[r2SCAN with HSE06 band edges] CaIn2S4 (Cccm), Ni on In's site, in the growth that favours it most: formation energy at the VBM for charge state +3 = 1.29 eV, formation energy at the VBM for charge state +2 = 1.12 eV, formation energy at the VBM for charge state +1 = 0.95 eV, formation energy at the VBM for charge state 0 = 1.29 eV, formation energy at the VBM for charge state -1 = 2.38 eV, formation energy at the VBM for charge state -2 = 5.33 eV
[r2SCAN with HSE06 band edges] Mg6SeS5 (C2/m), H(i), in the growth that favours it most: formation energy at the VBM for charge state +1 = 0.27 eV, formation energy at the VBM for charge state -1 = 5.57 eV
[r2SCAN+rVV10 with HSE06 band edges] ordered Mg0.5Hg0.5Se (P3m1), Hg(Mg), in the growth that favours it most: formation energy at the VBM for charge state 0 = 0.05 eV
[r2SCAN with HSE06 band edges] cubic Y2O3, Li(i), in the growth that favours it most: formation energy at the VBM for charge state +1 = -3.73 eV